{"compound": "Sr4SbBr5", "space_group": "Immm", "method": "r2SCAN+rVV10", "energy above the hull (EAH) [meV per atom]": 31, "cohesive energy Ec [eV/atom]": 3.92, "crystal density [g cm⁻³]": 4.05, "E_form (SOC) [eV/atom]": -2.118}